DFT results

With DFT (PBE), we obtain for Sn(TeO3)2 (space group P-3) a unit cell volume (9 atoms) of 182.3 Å³. Calculations on rhombohedral Pt<sub>3</sub>Au<sub>5</sub> (space group R-3m, No. 166) with r2SCAN meta-GGA (remark: doubtful: two programs disagree under PBEsol) yield a unit cell volume (hexagonal axes) of 398.3 Å³, a number of formula units Z of 3 and a volume per atom of 16.60 Å³. Calculations on cubic K<sub>2</sub>TeBrF<sub>6</sub> (space group Fm-3m, No. 225) with optB88-vdW yield a unit cell volume of 936.2 Å³ and a number of atoms in the cell of 40. Calculations on Hf2Pt2GaSb (space group I-42d) with r²SCAN+D3(BJ) yield a unit cell volume (Z = 4) of 483.6 Å³. With DFT-LDA, we obtain for cubic CoIr<sub>7</sub> (space group Fm-3m, No. 225) (remark: doubtful) a unit cell volume (Z = 4) of 433.5 Å³ and a volume per atom of 13.55 Å³. With DFT (PBE), we obtain for K2MgMn4Sn3 (space group I4/mmm) a unit cell volume (20 atoms) of 496.4 Å³. Calculations on cubic InSnBi (space group P-43m, No. 215) with PET-OMat-S (machine-learned potential) yield a unit cell volume of 397.6 Å³, a number of atoms in the cell of 12 and a volume per atom of 33.13 Å³. Calculations on tetragonal NiBiNO (space group P4/nmm, No. 129) with PET-OMat-S (machine-learned potential) yield a unit cell volume (8 atoms) of 117.5 Å³ and a volume per atom of 14.69 Å³.